{"compound": "O2PbZr2", "space_group": "I4/mmm, tetragonal", "method": "PBEsol+SOC", "near-Fermi-level density of states (DOS, window half-width ≈ 0.4 eV) [states/eV per atom]": 0.488}
{"compound": "NiSiV", "space_group": "Pnma, orthorhombic", "system": "+2.25% [001]/[100] shear strain", "method": "PBEsol", "near-Fermi-level density of states (DOS, window half-width ≈ 0.4 eV) [states/eV per atom]": 0.797, "elastic strain energy [meV per atom]": 1.910, "stress in shear [GPa]": 2.296}
{"compound": "Co12Mo2TaW", "space_group": "P-6m2, hexagonal", "system": "+1% biaxial strain parallel to (0001)", "method": "r²SCAN", "near-Fermi-level density of states (DOS, window half-width ≈ 0.4 eV) [states/eV per atom]": 0.660, "spin polarisation in the vicinity of the Fermi level [%]": -4.23, "maximum site-projected spin moment [μB]": 0.656, "elastic strain energy [meV per atom]": 3.683, "mean in-plane stress σ_∥ (positive = tensile) [GPa]": 5.480}
{"compound": "In3MgSr", "space_group": "I-4m2, tetragonal", "method": "r²SCAN", "near-Fermi-level density of states (DOS, window half-width ≈ 0.4 eV) [states/eV per atom]": 0.246}